Calculated properties

Q: What does DFT-PBEsol give for Sr₅B₃O₉F (space group Cm) (on the lattice of Ca5B3O9F)?
A: The mh* (harmonic average over directions) is 2.837 m_e.

Task: estimate the r2SCAN+rVV10 result for Ni(ClO₄)₂ (nickel perchlorate) (space group R3̄).
Answer: root-mean-square displacement of Ni along one axis at 0 K 0.044 angstrom, root-mean-square displacement of Cl along one axis at 0 K 0.043 angstrom and root-mean-square displacement of O along one axis at 0 K 0.064 angstrom